DFT results

ordered Ba₀.₅Sr₀.₅C₂ (space group #12), (2,2) superlattice by rMS-RPBEl => reciprocal of the direction-averaged inverse hole effective mass 4.569 m₀
HfNF (space group #166) by LDA (VWN) => reciprocal of the direction-averaged inverse hole effective mass 1.352 m₀
AsAl₄B₃N₈ (space group #156) by DFT-r2SCAN => reciprocal of the direction-averaged inverse hole effective mass 2.622 m₀
Zn₂Cd₃S₄Te (space group #160) by vdW-DF-cx => reciprocal of the direction-averaged inverse hole effective mass 0.277 m₀
GaAl₃Zn₄Ag₄Te₁₂ (space group #1) by r²SCAN+D4+SOC => reciprocal of the direction-averaged inverse hole effective mass 0.228 m₀
InAl3Sb2As2 (space group Cm) by DFT-r2SCAN => reciprocal of the direction-averaged inverse hole effective mass 0.186 m₀
SnAg₂CaSe₄ (space group #121), using the CaAg₂SnS₄ cell parameters by mBJ => reciprocal of the direction-averaged inverse hole effective mass 0.583 m₀
C10H12O8 (space group P-1) by MGGAC (remark: doubtful) => reciprocal of the direction-averaged inverse hole effective mass 5.964 m₀